Calculated properties

## rhombohedral Tl₃SbS₃ (space group R3m)
MACE-MPA-0 (machine-learned potential) results
unit cell volume (hexagonal axes): 635.3 Å³
number of formula units Z: 3

## rhombohedral AgI (space group R3m)
DFT-r2SCAN results
unit cell volume (hexagonal axes): 544.0 Å³
number of atoms in the cell: 18
volume per atom: 30.22 Å³